Computed values

MgIn2Ga9 (space group #123) was studied in DFT (r2SCAN), where its average Bader charge of Mg equals 1.57 e, its average Bader charge of In equals 0.25 e and its average Bader charge of Ga equals -0.23 e.